Calculated properties

crystal & symmetry & system & method & remark & result & expt. \\
\hline
La-Ga compound La$_3$Ga & P4/mmm & - & DFT-LDA & - & formation energy from the elements -0.27 eV atom⁻¹ & - \\
(110)-oriented c-boron arsenide surface & - & thickness t = 16.9 Å & HSE06@PBE & - & E$_{vac}$ − E$_{CBM}$ 4.36 eV & - \\
cesium potassium cadmium iodide (CsK$_2$CdI$_5$) & I4/mcm & - & r2SCAN+rVV10 & - & energy above hull (E$_{hull}$) 6 meV atom⁻¹; atomization energy per atom 2.64 eV atom⁻¹; mass per unit volume 4.23 g cm⁻³; formation energy per atom including spin-orbit coupling -1.377 eV atom⁻¹ & - \\
CH2CoO3 & R-3 & - & r2SCAN+U+rVV10 & - & bulk modulus B 23 GPa & - \\
ZnAlON & Pmc2$_1$ & - & r2SCAN meta-GGA & - & mean Bader basin volume V$_{Bader}$ of Zn 10.6 Å3; mean Bader basin volume V$_{Bader}$ of Al 3.8 Å3; mean Bader basin volume V$_{Bader}$ of O 14.3 Å3; mean Bader basin volume V$_{Bader}$ of N 15.6 Å3 & - \\
platinum silver fluoride (PtAgF$_6$) & R$\bar{3}$ & P = 4 GPa & DFT-LDA & - & DOS within ~0.2 eV of E$_F$ 0.827 states/eV per atom & - \\
wurtzite ZnS & P63mc & (21-30) surface, ending in ZnS over ZnS, from the bulk band edges & HSE06 hybrid DFT & - & E$_{vac}$ − E$_{CBM}$ 3.31 eV & ZnS (cubic, F-43m): surface electron affinity = 3.9 eV (298 K) \\
calcium arsenide (CaAs$_2$) & P2$_1$/m & - & HSE06 hybrid DFT & doubtful: it includes the strain energy of another functional's geometry & formation energy from the elements -0.81 eV atom⁻¹ & - \\
CuScTiS4 & Imma & - & r2SCAN + SOC & The undoped crystal's own electrons and holes change the coefficient by 10 μV/K or more up to 10²⁰ per cm³ at 300 K, up to 10²⁰ at 600 K and up to 10²⁰ at 900 K, and the second set's often at heavier doping and lower temperature too. Those values hang on the overlap, and on giving electrons and holes the same relaxation time. r2SCAN can close a real gap. HSE06 gives these bands a gap of 0.34 eV & 300 K thermoelectric power (TEP) without doping 21 uV/K; 600 K thermoelectric power (TEP) without doping 33 uV/K; 900 K thermoelectric power (TEP) without doping 38 uV/K & - \\
non-crystalline Se$_{57}$Si$_{43}$ & - & - & r2SCAN+rVV10 & a learned potential made the glass & c$_v$ (harmonic, 500 K) 0.415 J g⁻¹ K⁻¹; c$_v$ (harmonic, 600 K) 0.422 J g⁻¹ K⁻¹ & - \\
thallium iron chloride (Tl$_3$Fe$_2$Cl$_9$) & P$\bar{3}$m1 & - & r2SCAN+U+rVV10 shifted to the HSE06 gap & - & static refractive index n(0) 2.15; ε$_∞$ 4.64; optical constant n at 589 nm 2.30; optical anisotropy Δn in the long-wavelength limit 0.016; optical anisotropy Δn (589 nm) 0.029; Abbe no. 8.2 & - \\
nickel manganese oxide (NiMn$_2$O$_6$) & P$\bar{3}$1m & - & r2SCAN+U & without LO-TO splitting & highest phonon wavenumber at q = 0 (without LO–TO splitting) 680 1/cm & - \\
Pd$_2$TeSe$_2$ & P2$_1$/m & - & r2SCAN meta-GGA & - & V$_{zz}$(Te) -12.0 ×10²¹ V/m²; η of the EFG at Te 0.29 & - \\
half-Heusler ErPtSb & - & p-type conduction & r2SCAN + SOC & The undoped crystal's own electrons and holes change the coefficient by 10 μV/K or more up to 10¹⁸ per cm³ at 300 K, up to 10¹⁹ at 600 K and up to 10¹⁹ at 900 K, and the second set's often at heavier doping and lower temperature too. Those values hang on the gap, and on giving electrons and holes the same relaxation time. In the DFT code and without spin-orbit coupling, HSE06 gives these bands a gap of 0.67 eV & maximum power factor per unit relaxation time (PF/τ) for Seebeck magnitudes ≥ 100 μV/K at 600 K 11 ×10¹⁰ W/(m K² s); maximum power factor per unit relaxation time (PF/τ) for Seebeck magnitudes ≥ 100 μV/K at 900 K 22 ×10¹⁰ W/(m K² s) & - \\
Ti5NbC3 & P31m & - & PET-OMAD-S (machine-learned potential) & - & lowest optical phonon frequency at Γ (imaginary shown as negative) 215.4 1/cm & - \\
ye'elimite (Ca4Al6O12(SO4)) & I-43m & - & r2SCAN meta-GGA & has imaginary modes; without LO-TO splitting & highest phonon wavenumber at q = 0 (without LO–TO splitting) 1144 1/cm & - \\
NbSnSeTe$_3$ & P3m1 & - & r2SCAN+rVV10 & - & volume per atom 28.0 Å³ per atom & - \\
cesium manganese vanadium oxide (Cs$_3$Mn$_3$V$_4$O$_{16}$) & P$\bar{1}$ & - & r2SCAN+U & - & B/G ratio 1.85; longitudinal sound velocity 4.11 km/s; v$_t$ 2.30 km/s; Debye-averaged speed of sound 2.56 km/s; characteristic Debye temperature Θ 298 K; minimum lattice thermal conductivity κ$_{min}$ 0.74 W/m-K & - \\
zinc gold oxide (ZnAu$_2$O$_4$) & I4$_1$/amd & - & HSE06 hybrid DFT & - & calculated energy gap 2.49 eV & - \\
RhGa2Ge & Cmcm & - & r2SCAN meta-GGA & - & C$_{44}$ 52.0 GPa; C$_{55}$ 59.6 GPa & - \\
C10H6Cl2N2S2 & P-1 & - & r2SCAN+rVV10 & - & electron occupation of the 3p subshell per sulfur atom 3.8; VBM-referenced center of mass of the occupied S 3p partial DOS -3.54 eV; electron occupation of the 3p subshell per chlorine atom 5.1; VBM-referenced center of mass of the occupied Cl 3p partial DOS -2.94 eV & - \\
cesium lead copper fluoride (CsPbCuF$_6$) & Imma & - & r2SCAN shifted to the HSE06 gap & - & calculated energy difference ΔE (absorption onset minus band gap) 0.09 eV; direct-transition absorption onset at α = 10 × 10⁴ cm⁻¹ 2.25 eV; direct optical absorption coefficient α at λ = 589 nm 3.4 per μm; maximum theoretical PV efficiency for a 0.5-micrometer-thick absorber (direct absorption only) 25.7 % & - \\
C$_{20}$H$_{14}$ClNO$_4$ & P$\bar{1}$ & - & r2SCAN+rVV10 & - & electron occupation of the 2p subshell per carbon atom 2.7; VBM-referenced center of mass of the occupied C 2p partial DOS -5.35 eV; electron occupation of the 1s subshell per hydrogen atom 0.7; VBM-referenced center of mass of the occupied H 1s partial DOS -6.08 eV; electron occupation of the 2p subshell per oxygen atom 4.4; VBM-referenced center of mass of the occupied O 2p partial DOS -4.46 eV & - \\
In2MoTeO8 & Cmmm & - & r2SCAN meta-GGA & - & V$_{zz}$(In) -4.93 ×10²¹ V/m²; η of the EFG at In 0.97; modulus of the indium nuclear quadrupole coupling e²Qq/h 92.0 MHz; highest-frequency In NQR line 14.1 MHz; V$_{zz}$(Mo) -5.55 ×10²¹ V/m²; η of the EFG at Mo 0.13 & - \\
palladium silicide (Pd$_4$Si) & Cmmm & - & r2SCAN meta-GGA & - & shear elastic modulus 56.9 GPa; tensile modulus 154 GPa; Poisson's ratio ν 0.35; mass per unit volume 9.95 g cm⁻³; B 175 GPa; elastic anisotropy index Aᵁ 0.59 & Pd4Si (amorphous): shear modulus = 35 GPa, Young's modulus = 88 GPa, Poisson's ratio = 0.416 (293 K), density = 10.25 g/cm³, bulk modulus = 182 GPa (298 K, metallic glass, derived from measured elastic constants) \\
KAsF$_6$ (potassium hexafluoroarsenate) & R$\bar{3}$m & O-on-F substitution & r2SCAN with HSE06 band edges & - & PL FWHM (300 K, hole capture, initial charge -1) 0.87 eV & - \\
Ga$_2$TeS$_2$ & Cc & - & r2SCAN+rVV10 & - & VBM-referenced center of mass of the occupied Te 5p partial DOS -2.18 eV; electron occupation of the 3p subshell per sulfur atom 4.6; VBM-referenced center of mass of the occupied S 3p partial DOS -2.70 eV & - \\
potassium manganese oxide (KMn$_3$O$_6$) & C2/m & - & TASK & - & magnetic moment 1.00 Bohr magnetons per atom & - \\
LaY2Sc2 & P4/mbm & - & r2SCAN meta-GGA & - & energy above hull (E$_{hull}$) 109 meV atom⁻¹; atomization energy per atom 3.94 eV atom⁻¹; mass per unit volume 4.34 g cm⁻³ & - \\
calcium cobalt silicide (Ca$_3$Co$_4$Si$_4$) & I$\bar{4}$3m & - & r2SCAN meta-GGA & - & free-carrier plasma energy without interband screening 2.23 eV; energy of the lowest-lying plasmon 15.79 eV; solar absorptivity of the opaque material 51 %; visible light transmission (VLT) through a 10 nm film 33 %; average interband ε₂ between 800 and 2500 nm 23 & - \\
C2H8FN4O4P & Cc & at 4.5 GPa & PET-MAD-S 1.6+D3(BJ) (machine-learned potential) & without LO-TO splitting & highest phonon wavenumber at q = 0 (without LO–TO splitting) 3658 1/cm & - \\
interface between Ga$_{0.6}$Er$_{0.4}$O$_{1.09}$N$_{0.27}$ and 4H-SiC & - & - & dielectric-dependent PBE0 & a learned potential made the glass; 4f levels left out & calculated insulator bandgap E$_g$ 4.270 eV & - \\